| Compound | Symmetry | Functional | Result |
|---|---|---|---|
| Hf7Pt3 | P6_3mc | r2SCAN meta-GGA | mean Bader charge (Hf) 1.16 e; mean Bader charge (Pt) -2.71 e |
| ScGa2Al | P4/mmm | r2SCAN meta-GGA | mean Bader charge (Sc) 1.34 e; mean Bader charge (Ga) -0.80 e; mean Bader charge (Al) 0.26 e |
| CuAsO2 | P-1 | r2SCAN+rVV10 | mean Bader charge (Cu) 0.64 e; mean Bader charge (As) 1.75 e; mean Bader charge (O) -1.19 e |
| Pd5GaSe | P4/mmm | r2SCAN meta-GGA | mean Bader charge (Pd) -0.10 e; mean Bader charge (Ga) 0.72 e; mean Bader charge (Se) -0.23 e |